{"compound": "SeO3", "space_group": "C2/m", "method": "PET-OMAD-S+D3(BJ) (machine-learned potential)", "unit cell volume [Å³]": 188.7, "number of formula units Z": 4, "volume per atom [Å³]": 11.79}
{"compound": "Hf4PtCu", "space_group": "Cmmm", "method": "r2SCAN", "conventional cell volume (12 atoms) [Å³]": 228.0, "volume per atom [Å³]": 19.00}
{"compound": "MnCN2", "space_group": "Fdd2", "method": "HSE06", "unit cell volume [Å³]": 472.0, "number of atoms in the cell": 32}
{"compound": "Ba3BiSnO4", "space_group": "Pmmn", "method": "r2SCAN", "cell volume (72 atoms) [Å³]": 1600}
{"compound": "Mo2Cr21C6", "space_group": "Fm-3m", "method": "PBE", "cell volume (116 atoms) [Å³]": 1199, "volume per atom [Å³]": 10.34}
{"compound": "rhombohedral BiFeO3", "method": "CHGNet 0.3.0 (machine-learned potential)", "unit cell volume (hexagonal axes, Z = 6) [Å³]": 385.1}
{"compound": "BaO10", "space_group": "P4/mmm", "method": "rev-vdW-DF2", "unit-cell volume (11 atoms) [Å³]": 190.3, "volume per atom [Å³]": 17.30}
{"compound": "Li2PbCrO4", "space_group": "I-42m", "method": "r2SCAN", "cell volume V (16 atoms) [Å³]": 193.2}